BaAg2ZnSi [Imm2, #44] was studied in r2SCAN, where its unit cell volume (Z = 2) equals 226.3 Å³.